DFT results

| crystal | symmetry | system | observed | method | theoretical E_gap [eV] |
|---|---|---|---|---|---|
| HfZrTi2Ge2 | P4mm | 1 + 1 superlattice | - | PBEsol | 0.00 |
| CsNpSF2 | Cmcm | - | - | HSE06 | 0.00 |
| cubic Laves phase ZrZn2 | - | spin-restricted | ZrZn2 (cubic Laves, MgCu2 type, Fd-3m): band gap = 0 eV (a metal, no gap) | r2SCAN | 0.00 |
| C26H28N6 | P-1 | - | - | r²SCAN+rVV10 | 3.43 |
| AgCd2InS4 | I-42m | - | - | G0W0 with spin-orbit coupling | 1.84 |
| Tl2CaMnBr6 | R-3 | - | - | HSE06 | 4.52 |
| K3NbO2SeS | Cm | - | - | HSE06 | 3.99 |
| CaAs | P-62m | - | - | HSE06 | 0.39 |